Simulation summary

Crystal & Symmetry & System & Method & Result \\
\hline
LiVO2F2 & P21/m & - & r2SCAN & ΔE_f -2.8 eV/atom \\
Al3NP2 & P3m1 & (11-20)-oriented surface, 3.6 Å film & PBE+D3(BJ) & calculated E_g (direct) 1.802 eV \\
TiLi2S3 & C2/c & - & r2SCAN & atomic volume 16 Å^3/atom \\
Y2Te3 & C2/m & - & HSE06 & calculated min. direct gap 1.94 eV \\